compound, symmetry, method, result
BPrPt3, P4mm, r2SCAN, "plasma frequency 3.8 eV; vF,rms 0.88 ×10⁶ m/s; ω_log 16 meV; Allen–Dynes root-mean-square phonon frequency ω2 28 meV; product λ⟨ω²⟩ of electron-phonon coupling strength and mean-square phonon energy 82 meV²; phonon energy ħω where cumulative λ(ω) reaches λ/2 13 meV"
In3Se4, R-3m, r2SCAN, "plasma frequency 3.3 eV; vF,rms 0.89 ×10⁶ m/s; N(EF) for both spins 0.14 per eV per atom; electron-phonon coupling strength 0.72; transport e-ph coupling strength (λtr) 0.96; median phonon energy weighted by α_tr²F(ω)/ω 6.2 meV"